Computed values

Formula  Space group  Functional  Remark  Result
Ga2GeSe  I-42d  r2SCAN+rVV10  -  volume of the unit cell (16 atoms) 375.2 Å³; volume per atom 23.45 Å³
YSc4InN6  No. 12  r²SCAN  -  volume of the conventional unit cell (Z = 2) 293.3 Å³
praseodymium dihydride (PrH2)  No. 225  AM05  -  cell volume V (Z = 4) 166.8 Å³
lithium selenoindate (LiInSe2)  No. 33  r²SCAN  -  volume of the unit cell (Z = 4) 421.7 Å³
Sc4AlGa3O12  No. 146  GGA-PBEsol  -  conventional cell volume (hexagonal axes) 631.3 Å³; number of atoms in the cell 60; volume per atom 10.52 Å³
Tl8Al  No. 139  HSE  -  unit cell volume 522.3 Å³; number of atoms in the cell 18; volume per atom 29.02 Å³
manganese(IV) fluoride (MnF4)  No. 88  r2SCAN+U  -  unit cell volume (80 atoms) 964.0 Å³
Ni2ZrO4  Fd-3m  r2SCAN+U  -  unit cell volume 635.0 Å³; number of atoms in the cell 56
HfCrN2  No. 156  GGA-PBEsol  not the ground state  unit cell volume 48.82 Å³; number of atoms in the cell 4
calcium magnesium nitride (CaMg2N2)  No. 164  GGA-PBE  -  volume of the conventional unit cell 66.97 Å³; number of formula units Z 1
ScGaSiO5  No. 2  r²SCAN  -  conventional cell volume (32 atoms) 344.0 Å³
BaZnSn  No. 12  GGA-PBEsol  doubtful  unit cell volume 331.8 Å³; number of atoms in the cell 12; volume per atom 27.65 Å³
Heusler LiPd2Ge  Fm-3m  r²SCAN  -  unit cell volume (16 atoms) 219.0 Å³; volume per atom 13.69 Å³
TlO4Cl  No. 216  r²SCAN  -  volume of the unit cell 435.5 Å³; number of atoms in the cell 24; volume per atom 18.14 Å³
rock-salt hafnium(IV) carbide  No. 225  GGA-PBEsol  -  volume of the unit cell 97.76 Å³; number of atoms in the cell 8
beta-tricadmium tellurate  -  r2SCAN+rVV10  -  unit cell volume (hexagonal axes, 60 atoms) 778.8 Å³